Calculated properties

tetragonal PtIrCaGe<sub>2</sub> (space group P4/nmm, tetragonal) by r²SCAN => Re ε<sub>r</sub> at 633 nm wavelength -4.8, Im(ε) at 633 nm 17